Q: What does DFT-PBEsol give for AuCuZn₂ [Pmmn, orthorhombic] (-0.8% biaxial strain parallel to (001))?
A: The N(E) within ~0.2 eV of E_F is 0.293 states/eV per atom, the E_strained − E_unstrained is 0.609 meV/atom and the mean in-plane stress σ_∥ (positive = tensile) is -0.494 GPa.

Task: estimate the GAM result for Hf₂CN [Pnnm, orthorhombic].
Answer: N(E) within ~0.2 eV of E_F 0.368 states/eV per atom

Task: estimate the DFT-PBEsol result for scandium monotelluride [P6₃/mmc, hexagonal] (-0.75% biaxial strain parallel to (101̄0)).
Answer: N(E) within ~0.2 eV of E_F 0.528 states/eV per atom, E_strained − E_unstrained 0.932 meV/atom and mean in-plane stress σ_∥ (positive = tensile) -0.723 GPa

Q: What does TM give for TiNbMoCu [F-43m] (+0.5% biaxial strain in the (001) plane)?
A: The N(E) within ~0.2 eV of E_F is 1.000 states/eV per atom and the ⟨v_F⟩ is 3.321 10⁵ m/s.

Q: What does vdW-DF give for TiMo [C2/m, monoclinic]?
A: The N(E) within ~0.2 eV of E_F is 1.331 states/eV per atom.

Q: What does SCAN+rVV10 give for strontium copper oxychloride [I4/mmm, tetragonal] (ε = +3% along [110], all other strain components zero)?
A: The N(E) within ~0.2 eV of E_F is 0.128 states/eV per atom.

Task: estimate the MS2 result for TiTe₃Se [Ama2, orthorhombic].
Answer: N(E) within ~0.2 eV of E_F 0.250 states/eV per atom

Q: What does optB86b-vdW give for NbCoNiAl [F4̄3m, cubic] (under 6 GPa pressure)?
A: The N(E) within ~0.2 eV of E_F is 1.020 states/eV per atom, the ⟨v_F⟩ is 2.067 10⁵ m/s, the near-E_F spin polarization is -18.51 % and the largest atomic spin magnetic moment is 0.423 μ_B.

Task: estimate the optB88-vdW result for AlGeSi6 [R3] (on the lattice of SnGeSi6).
Answer: N(E) within ~0.2 eV of E_F 0.263 states/eV per atom

Q: What does DFT-PBEsol give for CuZn₂Al [Pmm2, orthorhombic]?
A: The N(E) within ~0.2 eV of E_F is 0.238 states/eV per atom, the ⟨v_F⟩ is 8.605 10⁵ m/s, the modulus of rigidity (Hill average) is 34.40 GPa, the E_Hill is 93.40 GPa, the direction-averaged Drude plasma frequency is 6.689 eV and the product of resistivity and electron mean free path, averaged over directions is 12.05 10⁻¹⁶ Ω m².

Task: estimate the DFT-HSE06 result for Ba₃LiMg₄ [P4/mmm, tetragonal].
Answer: N(E) within ~0.2 eV of E_F 0.658 states/eV per atom

Task: estimate the DFT-r2SCAN result for a (112̄0)-oriented film of ruthenium monoboride (≈7 Å thick, Ru → Fe substitution at the outermost Ru sites).
Answer: N(E) within ~0.2 eV of E_F 0.274 states/eV per atom, near-E_F spin polarization -20.26 % and largest atomic spin magnetic moment 1.950 μ_B

Task: estimate the DFT-PBEsol result for WRuAl₂ [Amm2, orthorhombic].
Answer: N(E) within ~0.2 eV of E_F 0.723 states/eV per atom

Task: estimate the DFT-r2SCAN result for the (101̄0) facet of NiAs-type niobium monosulfide (slab thickness = 8.5 Å).
Answer: N(E) within ~0.2 eV of E_F 0.558 states/eV per atom

Task: estimate the MS0 result for TaGa [Cmcm, orthorhombic].
Answer: N(E) within ~0.2 eV of E_F 0.214 states/eV per atom and ⟨v_F⟩ 5.330 10⁵ m/s

Task: estimate the WC result for MgNb₂Rh₃ [P4/mmm, tetragonal] (remark: doubtful: the average over energy may be far from the value at the Fermi level itself, and can even change the other way).
Answer: N(E) within ~0.2 eV of E_F 0.883 states/eV per atom

Task: estimate the DFT-HSE06 result for the (101) facet of MnAu₄Ag [P4/mmm, tetragonal] (slab thickness = 6.3 Å) (remark: not the ground state).
Answer: N(E) within ~0.2 eV of E_F 0.267 states/eV per atom, near-E_F spin polarization 11.66 % and largest atomic spin magnetic moment 4.511 μ_B

Task: estimate the DFT-HSE06 result for Cd₄Pd₂GaAl [P6̄m2, hexagonal].
Answer: N(E) within ~0.2 eV of E_F 0.192 states/eV per atom

Q: What does DFT-r2SCAN give for Zr₅Al₂ [C2/m, monoclinic] (under 6 GPa pressure)?
A: The N(E) within ~0.2 eV of E_F is 0.833 states/eV per atom.

Q: What does rev-vdW-DF2 give for a two-dimensional structure of Ni₂SnTe₂?
A: The N(E) within ~0.2 eV of E_F is 0.543 states/eV per atom.

Task: estimate the DFT-HSE06 result for Ni₂AgIn₄ [R3̄m, rhombohedral].
Answer: N(E) within ~0.2 eV of E_F 0.360 states/eV per atom

Q: What does WC give for VW3 [Fm-3m]?
A: The N(E) within ~0.2 eV of E_F is 0.420 states/eV per atom and the ⟨v_F⟩ is 7.050 10⁵ m/s.

Q: What does DFT-PBEsol give for Zr8W [I4/mmm]?
A: The N(E) within ~0.2 eV of E_F is 1.507 states/eV per atom.

Q: What does DFT-PBEsol give for Mg₂In₃ [R3̄m, rhombohedral] ((112̄0) plane strained biaxially by -4.5%, remaining dimensions unchanged)?
A: The N(E) within ~0.2 eV of E_F is 0.334 states/eV per atom, the E_strained − E_unstrained is 38.01 meV/atom and the mean in-plane stress σ_∥ (positive = tensile) is -6.376 GPa.

Q: What does HSEsol give for WRu₄NiAl₂ [R3̄m, rhombohedral] (-2.4% biaxial strain parallel to (101̄0))?
A: The N(E) within ~0.2 eV of E_F is 0.443 states/eV per atom.

Task: estimate the WC result for Pb₂HgZnSe₄ [Pmmm, orthorhombic].
Answer: N(E) within ~0.2 eV of E_F 0.333 states/eV per atom

Q: What does DFT-HSE06 give for vanadium aluminum carbide MAX phase (under uniaxial strain of +4.5% in the [11̄00] direction)?
A: The N(E) within ~0.2 eV of E_F is 0.443 states/eV per atom, the E_strained − E_unstrained is 20.68 meV/atom and the axial stress under uniaxial loading (tensile positive) is 12.34 GPa.

Q: What does rev-vdW-DF2 give for NbSSe [P3m1, trigonal] (in the MoSSe lattice)?
A: The N(E) within ~0.2 eV of E_F is 0.942 states/eV per atom.

Task: estimate the DFT-PBEsol result for YRu₂GaC [Cmcm, orthorhombic].
Answer: N(E) within ~0.2 eV of E_F 0.850 states/eV per atom

Q: What does GAM give for the (101) facet of NiAlNO [P4/nmm, tetragonal] (slab thickness = 15.6 Å)?
A: The N(E) within ~0.2 eV of E_F is 0.324 states/eV per atom.

Task: estimate the optB88-vdW result for HfFe₃PtNi [Pmm2, orthorhombic] (under 2.5 GPa pressure).
Answer: N(E) within ~0.2 eV of E_F 0.970 states/eV per atom, near-E_F spin polarization -45.20 % and largest atomic spin magnetic moment 2.534 μ_B

Task: estimate the r²SCAN+SOC result for the (10-10) surface of LaRuIn [P-62m] (12.9 Å film).
Answer: N(E) within ~0.2 eV of E_F 0.541 states/eV per atom